Calculated properties

formula  space group  case  method  cell volume per atom [A^3/atom]
anti-CdI2-type dititanium oxide  -  -  rVV10  12.4
tetragonal BaMgAsBr  #129  -  LDA  27.3
tetragonal AgCuIn2S4  #82  -  r²SCAN  22.8
tetragonal PtNi2Ga  #119  -  MACE-MPA-0 (machine-learned potential)  12.8
trigonal Zn2SSe  #156  pressurized to 4 GPa  PBEsol  19.7
Tl2HgPaI6  R3  -  r2SCAN+rVV10  47.3
rhombohedral Sc4AuAg2Cd  #166  +2% strain applied along the [0001] axis  PBEsol  19.8
rhombohedral InAl4P3As2  #160  -  r²SCAN  22.5